PBEsol run on Sc3ZnO (Cmcm, no. 63) finished: volume of the conventional unit cell = 322.6 Å³, number of formula units Z = 4
PET-OMat (a learned potential that was trained on PBE), at its own relaxed structure and not DFT's run on MnP-type IrSi (Pnma) finished: unit-cell volume (Z = 4) = 116.2 Å³, volume per atom = 14.52 Å³
N12 run on HfZrNiS4 (Cm) finished: volume of the unit cell = 255.8 Å³, number of formula units Z = 2, volume per atom = 18.27 Å³
PBE run on Li2Nb3B4O3 (P-3m1, no. 164) finished: cell volume = 122.3 Å³, number of formula units Z = 1
PBEsol run on La6In3PSe2 (C2/m, no. 12) finished: unit cell volume = 723.7 Å³, number of atoms in the cell = 24
PBEsol run on La2AuSi3 (P-6m2, no. 187) finished: volume of the unit cell = 131.3 Å³, number of formula units Z = 1
r²SCAN run on ZrFe2Cu (Cmcm, no. 63) finished: conventional cell volume (16 atoms) = 233.1 Å³
r²SCAN run on LaFe5 (P6/mmm, no. 191) finished: conventional cell volume = 95.14 Å³, number of formula units Z = 1